Task: estimate the DFT-r2SCAN result for Ni₁₂Al₄C (space group P4/mmm).
Answer: energy above hull 46 meV/atom, cohesive energy 4.93 eV/atom, states at Fermi level 0.60 per eV per atom, unenhanced Sommerfeld coefficient 24.0 mJ/(mol K²) and density 7.43 g/cm³

Task: estimate the DFT-r2SCAN result for NbV3C2P2 (space group P3m1).
Answer: energy above hull 37 meV/atom, cohesive energy 6.09 eV/atom, states at Fermi level 0.39 per eV per atom, unenhanced Sommerfeld coefficient 7.44 mJ/(mol K²) and density 5.89 g/cm³

Q: What does DFT-r2SCAN give for Y₃Sn₂ (space group P4/mbm)?
A: The energy above hull is 79 meV/atom, the cohesive energy is 4.57 eV/atom, the states at Fermi level is 0.78 per eV per atom, the unenhanced Sommerfeld coefficient is 9.25 mJ/(mol K²), the density is 5.86 g/cm³ and the formation energy with spin-orbit coupling is -0.799 eV/atom.

Task: estimate the DFT-r2SCAN result for SrSc₄Zn₅ (space group P4/mmm).
Answer: energy above hull 43 meV/atom, cohesive energy 2.86 eV/atom, states at Fermi level 0.69 per eV per atom, unenhanced Sommerfeld coefficient 16.3 mJ/(mol K²) and density 4.91 g/cm³

Q: What does DFT-r2SCAN give for SrCoGa₄ (space group Pmma)?
A: The energy above hull is 59 meV/atom, the cohesive energy is 3.33 eV/atom, the states at Fermi level is 0.33 per eV per atom, the unenhanced Sommerfeld coefficient is 4.62 mJ/(mol K²) and the density is 6.39 g/cm³.

Q: What does DFT-r2SCAN give for NiPt₂Se₄ (space group Fd3̄m)?
A: The energy above hull is 36 meV/atom, the cohesive energy is 4.10 eV/atom, the states at Fermi level is 0.25 per eV per atom, the unenhanced Sommerfeld coefficient is 4.06 mJ/(mol K²), the density is 9.23 g/cm³ and the formation energy with spin-orbit coupling is -0.364 eV/atom.

Q: What does DFT-r2SCAN give for Sc₂ZnAl₂ (space group C2/m)?
A: The energy above hull is 52 meV/atom, the cohesive energy is 3.77 eV/atom, the states at Fermi level is 0.60 per eV per atom, the unenhanced Sommerfeld coefficient is 7.10 mJ/(mol K²) and the density is 3.64 g/cm³.

Task: estimate the DFT-r2SCAN result for Zr4CuZn (space group P4/mmm).
Answer: energy above hull 11 meV/atom, cohesive energy 4.85 eV/atom, states at Fermi level 0.79 per eV per atom, unenhanced Sommerfeld coefficient 11.16 mJ/(mol K²) and density 6.89 g/cm³

Task: estimate the DFT-r2SCAN result for Mg₂Rh₄Pt₂B (space group I4/mmm).
Answer: energy above hull 8 meV/atom, cohesive energy 5.25 eV/atom, states at Fermi level 0.72 per eV per atom, unenhanced Sommerfeld coefficient 15.30 mJ/(mol K²), density 11.37 g/cm³ and formation energy with spin-orbit coupling -0.494 eV/atom

Task: estimate the DFT-r2SCAN result for La₃CuAu₂ (space group Cmmm).
Answer: energy above hull 66 meV/atom, cohesive energy 4.35 eV/atom, states at Fermi level 0.75 per eV per atom, unenhanced Sommerfeld coefficient 10.56 mJ/(mol K²), density 9.27 g/cm³ and formation energy with spin-orbit coupling -0.605 eV/atom

Task: estimate the DFT-r2SCAN result for Li₂PaPd₅ (space group I4/mmm).
Answer: energy above hull 0.0 meV/atom, cohesive energy 4.38 eV/atom, states at Fermi level 0.47 per eV per atom, unenhanced Sommerfeld coefficient 8.80 mJ/(mol K²), density 10.47 g/cm³ and formation energy with spin-orbit coupling -0.643 eV/atom

Q: What does DFT-r2SCAN give for Ta3PdAg (space group I4mm)?
A: The energy above hull is 79 meV/atom, the cohesive energy is 6.25 eV/atom, the states at Fermi level is 0.53 per eV per atom, the unenhanced Sommerfeld coefficient is 6.25 mJ/(mol K²), the density is 14.71 g/cm³ and the formation energy with spin-orbit coupling is -0.085 eV/atom.

Q: What does DFT-r2SCAN give for Fe₆PdPt₃ (space group P2₁/m)?
A: The energy above hull is 61 meV/atom, the cohesive energy is 5.10 eV/atom, the states at Fermi level is 0.53 per eV per atom, the unenhanced Sommerfeld coefficient is 12.5 mJ/(mol K²), the density is 12.5 g/cm³ and the formation energy with spin-orbit coupling is -0.180 eV/atom.

Task: estimate the DFT-r2SCAN result for V5IrPt4 (space group P4/mmm).
Answer: energy above hull 41 meV/atom, cohesive energy 5.94 eV/atom, states at Fermi level 0.64 per eV per atom, unenhanced Sommerfeld coefficient 15.0 mJ/(mol K²), density 14.45 g/cm³ and formation energy with spin-orbit coupling -0.620 eV/atom

Q: What does DFT-r2SCAN give for Zr5CBi3 (space group P63/mcm)?
A: The energy above hull is 28 meV/atom, the cohesive energy is 5.35 eV/atom, the states at Fermi level is 0.67 per eV per atom, the unenhanced Sommerfeld coefficient is 14.13 mJ/(mol K²), the density is 9.53 g/cm³ and the formation energy with spin-orbit coupling is -0.548 eV/atom.

Task: estimate the DFT-r2SCAN result for SrRhIrP2 (space group I-4m2).
Answer: energy above hull 71 meV/atom, cohesive energy 5.23 eV/atom, states at Fermi level 0.39 per eV per atom, unenhanced Sommerfeld coefficient 4.60 mJ/(mol K²), density 7.95 g/cm³ and formation energy with spin-orbit coupling -0.990 eV/atom

Q: What does DFT-r2SCAN give for Zr₃Ni₂PtZn₃ (space group P6̄2m)?
A: The energy above hull is 26 meV/atom, the cohesive energy is 4.63 eV/atom, the states at Fermi level is 0.62 per eV per atom, the unenhanced Sommerfeld coefficient is 13.05 mJ/(mol K²), the density is 8.96 g/cm³ and the formation energy with spin-orbit coupling is -0.575 eV/atom.

Q: What does DFT-r2SCAN give for Y6BiAs3S2 (space group C2/m)?
A: The energy above hull is 50 meV/atom, the cohesive energy is 5.29 eV/atom, the states at Fermi level is 0.28 per eV per atom, the unenhanced Sommerfeld coefficient is 7.8 mJ/(mol K²), the density is 5.78 g/cm³ and the formation energy with spin-orbit coupling is -1.832 eV/atom.

Q: What does DFT-r2SCAN give for Cu3Se2Cl (space group Cc)?
A: The energy above hull is 23 meV/atom, the cohesive energy is 3.33 eV/atom, the states at Fermi level is 0.64 per eV per atom, the unenhanced Sommerfeld coefficient is 9.06 mJ/(mol K²) and the density is 5.27 g/cm³.

Task: estimate the DFT-r2SCAN result for CoIr (space group I4₁/amd).
Answer: energy above hull 60 meV/atom, cohesive energy 5.87 eV/atom, states at Fermi level 0.95 per eV per atom, unenhanced Sommerfeld coefficient 4.46 mJ/(mol K²), density 16.51 g/cm³ and formation energy with spin-orbit coupling 0.049 eV/atom

Q: What does r2SCAN+rVV10 give for CeSiI (space group P3̄m1)?
A: The energy above hull is 0.0 meV/atom, the cohesive energy is 4.73 eV/atom, the states at Fermi level is 0.39 per eV per atom, the unenhanced Sommerfeld coefficient is 2.73 mJ/(mol K²), the density is 5.57 g/cm³ and the formation energy with spin-orbit coupling is -1.187 eV/atom.

Task: estimate the DFT-r2SCAN result for MnFeOTe (space group P2₁/m).
Answer: energy above hull 89 meV/atom, cohesive energy 4.20 eV/atom, states at Fermi level 0.28 per eV per atom, unenhanced Sommerfeld coefficient 2.60 mJ/(mol K²), density 5.55 g/cm³ and formation energy with spin-orbit coupling -0.944 eV/atom

Task: estimate the DFT-r2SCAN result for YMg₉Pd₂ (space group I4₁/amd).
Answer: energy above hull 67 meV/atom, cohesive energy 2.57 eV/atom, states at Fermi level 0.65 per eV per atom, unenhanced Sommerfeld coefficient 18.4 mJ/(mol K²) and density 3.42 g/cm³

Q: What does DFT-r2SCAN give for Ba₅Sr₂Ca₁₂ (space group P1̄)?
A: The energy above hull is 56 meV/atom, the cohesive energy is 1.99 eV/atom, the states at Fermi level is 0.75 per eV per atom, the unenhanced Sommerfeld coefficient is 33.6 mJ/(mol K²) and the density is 2.31 g/cm³.